Q: What does PBEsol give for CsNbO3 (space group P4mm) (remark: doubtful)?
A: The directionally averaged hole effective mass (harmonic mean) is 1.582 m_0.

Task: estimate the WC result for BSiAsN4 (space group R3).
Answer: directionally averaged hole effective mass (harmonic mean) 1.201 m_0